With HSE06 hybrid DFT, we obtain for the (11-20) surface of NaO (P63/mmc) (9.2 Å film) a calculated smallest direct gap of 3.046 eV. Calculations on tetragonal NiInCu2 (I-4m2) with vdW-DF (remark: doubtful: it relaxed to a cell whose proportions differ from the given one's by over 8%) yield a volume of 14.9 Å³/atom.